DFT results

RS-DDH run on Ca₄LaB₃O₁₀ in Cm finished: calculated VBM–CBM gap = 7.49 eV
HSE06 run on RhPTe in Pca2₁ finished: calculated VBM–CBM gap = 1.07 eV
HSE06 run on Ba₂O(SeO₄) in P2₁/c finished: calculated VBM–CBM gap = 3.33 eV
r2SCAN+rVV10 run on BaTe₂F₁₀ in C2/c finished: calculated VBM–CBM gap = 5.60 eV